{"formula": "AsPO4", "sg": "P2_1/m, monoclinic", "xc": "r2SCAN+rVV10", "layer height h from lowest to highest nucleus [Å]": 2.85, "bulk interlayer spacing [Å]": 5.06, "closest atomic contact between neighboring layers [Å]": 2.97}